Simulation summary

1. SbVS<sub>4</sub> in P-6m2: LDA (remark: another spin order may be lower) net magnetic moment 0.56 μB per formula unit
2. MnPdO<sub>4</sub> in P2/c: r2SCAN+U net magnetic moment 0.00 μB per formula unit
3. Sc<sub>3</sub>Sb<sub>2</sub>Se in P-3m1: r2SCAN+rVV10 net magnetic moment 0.00 μB per formula unit
4. Rb<sub>2</sub>LiCrI<sub>6</sub> in P-3m1: MS1 (remark: other calculations of this phase find no net moment) net magnetic moment 3.0 μB per formula unit
5. Ag<sub>3</sub>NbSe<sub>4</sub> in P-43m: r2SCAN+rVV10 net magnetic moment 0.00 μB per formula unit
6. MnTe<sub>3</sub> in P2<sub>1</sub>/m: rev-vdW-DF2 (remark: another spin order may be lower) net magnetic moment 2.26 μB per formula unit
7. ThNiAsN in P4/nmm: r2SCAN net magnetic moment 0.00 μB per formula unit
8. KYHfS4 in Cmcm: r2SCAN net magnetic moment 0.00 μB per formula unit
9. CrHfF<sub>6</sub> in I4/mmm: PBEsol (remark: other calculations of this phase find no net moment) net magnetic moment 4.0 μB per formula unit
10. Ti5Nb2O14 in Cmmm: r2SCAN+U net magnetic moment 1.00 μB per formula unit
11. FeRhCoSi in F-43m: PBEsol+SOC net magnetic moment 4.82 μB per formula unit
12. VTeS in R3m: r2SCAN+rVV10 (remark: the magnetic order is undecided) net magnetic moment 1.00 μB per formula unit
13. Hf<sub>2</sub>ON<sub>2</sub> in C2/m: HSE06 net magnetic moment 0.00 μB per formula unit
14. NaFeRhF<sub>6</sub> in P4<sub>2</sub>nm: PBE+U (remark: another spin order may be lower) net magnetic moment 4.00 μB per formula unit
15. NdBi<sub>2</sub>O<sub>4</sub>Cl in P4/mmm: PBEsol (remark: other calculations of this phase find no net moment) net magnetic moment 2.92 μB per formula unit
16. ReTiMoS<sub>6</sub> in P3m1: PBEsol net magnetic moment 0.00 μB per formula unit
17. Mn<sub>4</sub>ZnGaC<sub>2</sub> in P-6m2: PBEsol (remark: other calculations of this phase find no net moment) net magnetic moment 7.22 μB per formula unit
18. Sn(TeO3)2 in P-3: r2SCAN net magnetic moment 0.00 μB per formula unit
19. Ni<sub>3</sub>BH<sub>2</sub> in Cmcm: r2SCAN net magnetic moment 0.00 μB per formula unit
20. AgCoAl in R3m: PBEsol (remark: another spin order may be lower) net magnetic moment 0.93 μB per formula unit
21. NaMnF<sub>5</sub> in C2/c: r2SCAN+U net magnetic moment 0.00 μB per formula unit
22. CoMn2Ni6 in C2/m: r2SCAN (remark: another spin order may be lower) net magnetic moment 12.58 μB per formula unit
23. RbBiO2 in C2/c: r2SCAN+rVV10 net magnetic moment 0.00 μB per formula unit
24. Ba3Pb4Te5Se2 in I4/mmm: r2SCAN+rVV10 net magnetic moment 0.00 μB per formula unit
25. Sr2CoTeO6 in P21/c: r2SCAN+U net magnetic moment 0.00 μB per formula unit
26. Pd5CdAs in P4/mmm: r2SCAN net magnetic moment 0.00 μB per formula unit
27. ZnIn<sub>2</sub>SnSb<sub>4</sub> in Pc: r2SCAN+rVV10 net magnetic moment 0.00 μB per formula unit
28. copper dibromide in C2/m: r2SCAN+U+rVV10 net magnetic moment 0.00 μB per formula unit
29. BiWO4Cl in P4/nmm: HSE06+D3 net magnetic moment 0.00 μB per formula unit
30. Mn<sub>2</sub>Fe<sub>5</sub> in P-1: HSE12s net magnetic moment 23.39 μB per formula unit
31. Fe2O3 in Cmc21: r2SCAN+U net magnetic moment 0.00 μB per formula unit
32. Rb2MnV2O7 in P42/mnm: r2SCAN+U net magnetic moment 0.00 μB per formula unit